First-principles data

r2SCAN+D3(BJ) predicts that tetragonal Na2 Nb1 O4 Tl1 (I-42m) has a conventional cell volume (16 atoms) of 258.4 Å³ and a volume per atom of 16.15 Å³.

vdW-DF-cx predicts that B2 CoAl (Pm-3m) has a unit cell volume (Z = 1) of 22.96 Å³.